Simulation summary

Fr$_2$H$_6$LiMn (P-3m1) by r²SCAN => ab-plane effective electron mass 2.0 m0, electron effective mass along c 1.3 m0
Ba$_2$LaNpS$_6$ (P2$_1$/c) by r²SCAN+rVV10 => electron effective mass along a direction 2° from [001] 31 m0, electron effective mass along [010] 37 m0
O$_8$P$_2$SrTe (P2$_1$/c) by r²SCAN => effective electron mass along c* 1.4 m0, electron effective mass along [100] 6.6 m0, electron effective mass along [010] 7.2 m0
As$_2$K$_2$P (Fmmm) by r²SCAN+rVV10 => electron effective mass along c 0.36 m0, electron effective mass along [100] 1.2 m0, electron effective mass along [010] 1.8 m0
johannsenite (CaMnO$_6$Si$_2$) by r²SCAN+U => electron effective mass along a direction 34° from [001] 0.42 m0, electron effective mass along [010] 0.45 m0, CB effective mass m$_e$* at 34° from the a* direction 0.47 m0
BiO$_4$Ta (C2/c) by r²SCAN => conduction-band effective mass at 11° from the normal to the (001) plane 1.3 m0, effective mass of electrons at an angle of 11° to the crystallographic a axis 1.6 m0, electron effective mass along [010] 2.7 m0
MnSb2N4H8S4 (C2/c) by r²SCAN+rVV10 => electron effective mass along c 0.20 m0, electron effective mass along [010] 1.1 m0
TlBe2MoF8 (R-3) by r²SCAN+U => ab-plane effective electron mass 0.94 m0, electron effective mass along c 0.63 m0
O$_4$STe (C2/c) by r²SCAN+rVV10 => CB effective mass m$_e$* at 2° from the a* direction 0.93 m0, electron effective mass along [010] 3.2 m0, electron effective mass along a direction 2° from [001] 26 m0
Cl$_5$Na$_4$Tl (Immm) by r²SCAN+rVV10 => electron effective mass along [100] 0.50 m0, electron effective mass along [010] 0.97 m0
C$_{26}$H$_6$F$_{10}$N$_2$ (P-1) by r²SCAN+rVV10 => effective mass m$_n$* for electrons 19° away from [011] 4.8 m0, effective mass m$_n$* for electrons 23° away from [1−11] 8.2 m0, effective mass m$_n$* for electrons 23° away from [11−1] 12 m0
TlFeBr4 (I41/amd) by r²SCAN+U+rVV10 => ab-plane effective electron mass 4.4 m0, electron effective mass along c 26 m0
Tl2SrCr2O8 (R-3m) by r²SCAN => ab-plane effective electron mass 5.2 m0, electron effective mass along c 5.1 m0
Sr2Bi2S5 (P-3m1) by r²SCAN+rVV10 => ab-plane effective electron mass 0.28 m0
Mn(VO)$_2$(PO$_4$)$_2$·4H$_2$O (I4/m) by r²SCAN+U => ab-plane effective electron mass 46 m0, electron effective mass along c 16 m0
CoSnS (P21/c) by r²SCAN => electron effective mass along a direction 6° from [001] 0.62 m0, electron effective mass along [010] 4.1 m0, CB effective mass m$_e$* at 6° from the a* direction 4.2 m0
CaMg$_2$NSb (P4/mmm) by r²SCAN => ab-plane effective electron mass 0.094 m0, electron effective mass along c 0.87 m0
F$_8$Li$_2$Pu (C2/m) by r²SCAN => electron effective mass along [010] 8.4 m0
CuLi$_5$S$_3$ (C2/c) by r²SCAN => electron effective mass along c 0.29 m0, electron effective mass along [010] 0.48 m0, m$_e$* (⊥ bc) 0.50 m0
LuAcS3 (Cmcm) by r²SCAN => electron effective mass along [100] 0.35 m0, electron effective mass along [010] 0.55 m0, electron effective mass along c 0.71 m0
K3Pa2UN6 (C2/m) by r²SCAN => electron effective mass along [010] 6.5 m0, electron effective mass along [100] 6.5 m0, effective electron mass along c* 44 m0
F$_6$Fr$_2$GdK (P-1) by r²SCAN => conduction-band effective mass at 3° from the normal to the (001) plane 1.2 m0, m$_e$* perpendicular to that axis 1.2 m0
Cu$_2$HgO$_4$ (I4$_1$/amd) by r²SCAN => ab-plane effective electron mass 1.1 m0
Ca$_6$N$_5$V (P6$_3$/mcm) by r²SCAN => ab-plane effective electron mass 15 m0, electron effective mass along c 0.35 m0